DFT results

## CsLiReBr6 (P-31c)
r2SCAN+rVV10 results
E above hull: 80 meV per atom
cohesive energy: 3.21 eV atom⁻¹
mass density: 4.22 g/cc
SOC-corrected formation energy: -1.060 eV atom⁻¹